Calculated properties

compound; space group; functional; result
chalcopyrite cadmium silicon arsenide; -; r²SCAN; unit cell volume (Z = 4) 383.5 Å³
Ni₉EuSi₄; I4/mcm; PBE+U; "unit cell volume 702.2 Å³; number of formula units Z 4"
B20 cobalt monosilicide; P2₁3; GFN1-xTB (tight binding); "unit cell volume (8 atoms) 91.88 Å³; volume per atom 11.48 Å³"
BaNi₂As₂O₈; R3̄; r²SCAN+U; unit cell volume (hexagonal axes, 39 atoms) 504.7 Å³
Ga₃PAsBi; Imm2; PET-OMAD-S (machine-learned potential); unit cell volume (12 atoms) 293.0 Å³
iron monoboride; Cmcm; PET-OMat-S (machine-learned potential); "unit cell volume 63.74 Å³; number of formula units Z 4"
Ni₂CuSi; Fm3̄m; r²SCAN; unit cell volume (Z = 4) 172.0 Å³
trirutile MoCr₂O₆; -; r²SCAN; unit cell volume (18 atoms) 184.5 Å³
PtTe; P6₃/mmc; AM05; unit cell volume (4 atoms) 85.10 Å³
barium cuprate; Cmmm; GGA-PBEsol; "unit cell volume 238.0 Å³; number of atoms in the cell 16"
NiCoSi; P6̄2m; GGA-PBE; "unit cell volume 101.7 Å³; number of formula units Z 3"
Cu₃CsO₂; P3̄m1; HSE; "unit cell volume 135.3 Å³; number of atoms in the cell 6; volume per atom 22.55 Å³"
Fe₃CrAs₃; C2/m; r²SCAN+rVV10; "unit cell volume 426.7 Å³; number of atoms in the cell 28"
Pt5GeSb; P4/mmm; r²SCAN; "unit cell volume 116.1 Å³; number of atoms in the cell 7"
TlLi₂ICl₂; I4̄2m; r²SCAN+rVV10; "unit cell volume 625.7 Å³; number of formula units Z 4; volume per atom 26.07 Å³"
Co₇Fe; Pmm2; GGA-PBE; unit cell volume (Z = 1) 87.48 Å³
Pt₂BiKO₆; C2/m; r²SCAN; "unit cell volume 349.6 Å³; number of atoms in the cell 20"
Si₂CGe; P6₃mc; GGA-PBEsol; "unit cell volume 120.2 Å³; number of formula units Z 2"
CaMg3; Fm-3m; MS-B86bl; "unit cell volume 433.7 Å³; number of formula units Z 4"
Cu₁₁Pd₆La₂; R3̄m; r²SCAN; "unit cell volume (hexagonal axes) 852.1 Å³; number of formula units Z 3"
Ga₂Si₂O₇; C2/m; GGA-PBEsol; "unit cell volume 228.6 Å³; number of formula units Z 2; volume per atom 10.39 Å³"
Tl₂TeI₆; P2₁/c; r²SCAN+D3; unit cell volume (18 atoms) 732.8 Å³
In₂Mg₁₃PbAg₄Te₂₀; I4̄; r²SCANh; "unit cell volume 2705 Å³; number of atoms in the cell 80; volume per atom 33.81 Å³"
YMg11Pt; C2/m; r²SCAN; unit cell volume (26 atoms) 570.4 Å³